Calculated properties

| Formula | Symmetry | System | Method | Result |
|---|---|---|---|---|
| VZr2Te4 | C2/m, No. 12 | - | r2SCAN+rVV10 | elastic constant C46 13.2 GPa |
| TiSiO4 (titanium orthosilicate) | P-42_1m, No. 113 | (100) surface plane, 10.9 Å film | HSE12 | calculated energy band gap 4.17 eV |
| Rb2CdBr3Cl | Immm | - | r2SCAN+rVV10 | Cl 3p orbital occupancy per atom 5.7; Cl 3p-band center vs. VBM (occupied states) -1.66 eV |
| IrPbRbH6 | P3m1, No. 156 | on the lattice of KPbIrH6 | r2SCAN meta-GGA | wavenumber of the lowest-lying optical phonon at the Brillouin zone centre (negative if imaginary) 55.92 cm^-1; mean clamped-ion dielectric constant 5.027; polarization-averaged long-wavelength refractive index 2.242; refractive index difference n_e − n_o -0.478 |